We ran r²SCAN on CaY2Ir9 (R-3m) and found that its energy above hull is 34 meV/atom, its cohesive energy is 6.75 eV/atom, its states at Fermi level is 0.87 per eV per atom, its unenhanced Sommerfeld coefficient is 24.5 mJ/(mol K²), its density is 15.34 g/cm³ and its formation energy with spin-orbit coupling is -0.556 eV/atom. We ran r²SCAN on La8FeAg2 (C2/m) and found that its energy above hull is 113 meV/atom, its cohesive energy is 3.79 eV/atom, its states at Fermi level is 0.88 per eV per atom, its unenhanced Sommerfeld coefficient is 22.8 mJ/(mol K²) and its density is 6.34 g/cm³.